DFT results

PET-OMat-S (machine-learned potential) run on TlVBr6 in F-43m finished: conventional cell volume (32 atoms) = 1130 Å³, volume per atom = 35.31 Å³
GGA-PBEsol run on Sr2IrO4 in I4/mmm finished: conventional cell volume (Z = 2) = 191.9 Å³